Computed values

Formula & Symmetry & Method & Net moment per formula unit [μB] \\
\hline
Ba$_{5}$Co$_{4}$Gd$_{8}$O$_{21}$ & No. 87 & r²SCAN+U & 0.00 \\